crystal  symmetry  method  net moment without the 4f moments of Nd [μB per formula unit]  magnetisation without the 4f moments of Nd [T]
Cs2CeNdS4  P-3m1  r2SCAN+rVV10  1  0.047